DFT results

lithium vanadium chloride (Li₂VCl₆) in No. 148, element: V by r²SCAN+U+V (U and V by linear response) → band gap calculated with r²SCAN+U+V 1.80 eV